{"compound": "K2Ce(NO3)6", "space_group": "P21/c", "method": "DFT-r2SCAN", "second-order elastic constant C11 [GPa]": 29.9, "second-order elastic constant C12 [GPa]": 18.8, "second-order elastic constant C13 [GPa]": 13.5, "second-order elastic constant C22 [GPa]": 36.3, "second-order elastic constant C23 [GPa]": 15.8, "second-order elastic constant C33 [GPa]": 27.8}
{"compound": "Ba5Sr2Mg", "space_group": "Pmc2_1, no. 26", "method": "DFT-r2SCAN", "second-order elastic constant C44 [GPa]": 8.4, "second-order elastic constant C55 [GPa]": 7.0, "second-order elastic constant C66 [GPa]": 8.4}
{"compound": "Ti2Pd2GaBi", "space_group": "I-42d, no. 122", "method": "DFT-r2SCAN", "second-order elastic constant C11 [GPa]": 166, "second-order elastic constant C12 [GPa]": 104, "second-order elastic constant C13 [GPa]": 101, "second-order elastic constant C33 [GPa]": 166, "second-order elastic constant C44 [GPa]": 57.1, "second-order elastic constant C66 [GPa]": 56.7}
{"compound": "TiSbTe4", "space_group": "C2/m, no. 12", "method": "r2SCAN+rVV10", "second-order elastic constant C44 [GPa]": 28.0, "second-order elastic constant C55 [GPa]": 19.6, "second-order elastic constant C66 [GPa]": 8.0, "second-order elastic constant C15 [GPa]": -14.7, "second-order elastic constant C25 [GPa]": 3.6, "second-order elastic constant C35 [GPa]": -14.3}
{"compound": "C7H4N2O2Se", "space_group": "P2_1, no. 4", "method": "r2SCAN+rVV10", "second-order elastic constant C44 [GPa]": 8.5, "second-order elastic constant C55 [GPa]": 5.7, "second-order elastic constant C66 [GPa]": 9.9, "second-order elastic constant C15 [GPa]": 0.5, "second-order elastic constant C25 [GPa]": 0.3, "second-order elastic constant C35 [GPa]": 6.9}
{"compound": "MgV6O5F19", "space_group": "P1, no. 1", "method": "r2SCAN+U+rVV10", "second-order elastic constant C24 [GPa]": 0.1, "second-order elastic constant C25 [GPa]": -0.9, "second-order elastic constant C26 [GPa]": -7.0, "second-order elastic constant C34 [GPa]": 0.1, "second-order elastic constant C35 [GPa]": -1.3, "second-order elastic constant C36 [GPa]": -2.7}
{"compound": "MgCoF5", "space_group": "C2/c, no. 15", "method": "r2SCAN+U", "second-order elastic constant C46 [GPa]": 29.4}
{"compound": "Rh5CuIn6", "space_group": "P2/m, no. 10", "method": "DFT-r2SCAN", "second-order elastic constant C44 [GPa]": 70.3, "second-order elastic constant C55 [GPa]": 25.6, "second-order elastic constant C66 [GPa]": 74.5, "second-order elastic constant C15 [GPa]": -14.4, "second-order elastic constant C25 [GPa]": 9.6, "second-order elastic constant C35 [GPa]": -3.0}
{"compound": "Hg5I2", "space_group": "C2/m", "method": "r2SCAN+rVV10", "second-order elastic constant C44 [GPa]": 7.9, "second-order elastic constant C55 [GPa]": 8.1, "second-order elastic constant C66 [GPa]": 7.5, "second-order elastic constant C15 [GPa]": 2.7, "second-order elastic constant C25 [GPa]": -0.3, "second-order elastic constant C35 [GPa]": -1.1}
{"compound": "TaV3Mo8", "space_group": "Cmmm, no. 65", "method": "DFT-r2SCAN", "second-order elastic constant C11 [GPa]": 357, "second-order elastic constant C12 [GPa]": 163, "second-order elastic constant C13 [GPa]": 215, "second-order elastic constant C22 [GPa]": 434, "second-order elastic constant C23 [GPa]": 156, "second-order elastic constant C33 [GPa]": 380}
{"compound": "(N2H5)4(P4O12)", "space_group": "P-1, no. 2", "method": "r2SCAN+rVV10", "second-order elastic constant C24 [GPa]": -5.8, "second-order elastic constant C25 [GPa]": -1.2, "second-order elastic constant C26 [GPa]": -3.7, "second-order elastic constant C34 [GPa]": 3.1, "second-order elastic constant C35 [GPa]": 2.7, "second-order elastic constant C36 [GPa]": -1.6}
{"compound": "half-Heusler TbPtSb", "method": "DFT-r2SCAN", "second-order elastic constant C11 [GPa]": 179, "second-order elastic constant C12 [GPa]": 73.3, "second-order elastic constant C44 [GPa]": 52.5}
{"compound": "Mg3PtGa3Si2", "space_group": "P-62m", "method": "DFT-r2SCAN", "second-order elastic constant C11 [GPa]": 152, "second-order elastic constant C12 [GPa]": 58.8, "second-order elastic constant C13 [GPa]": 61.0, "second-order elastic constant C33 [GPa]": 147, "second-order elastic constant C44 [GPa]": 43.5}
{"compound": "β-B2O3", "space_group": "Cmc21", "method": "DFT-r2SCAN", "second-order elastic constant C11 [GPa]": 494, "second-order elastic constant C12 [GPa]": 40.3, "second-order elastic constant C13 [GPa]": 48.6, "second-order elastic constant C22 [GPa]": 328, "second-order elastic constant C23 [GPa]": 41.7, "second-order elastic constant C33 [GPa]": 515}
{"compound": "Dy4B4O11F2", "space_group": "C2/c", "method": "DFT-r2SCAN", "second-order elastic constant C44 [GPa]": 55.8, "second-order elastic constant C55 [GPa]": 65.7, "second-order elastic constant C66 [GPa]": 78.9, "second-order elastic constant C15 [GPa]": -18.8, "second-order elastic constant C25 [GPa]": -12.5, "second-order elastic constant C35 [GPa]": 7.0}
{"compound": "monoclinic RhBi2", "method": "DFT-r2SCAN", "second-order elastic constant C46 [GPa]": -19.6}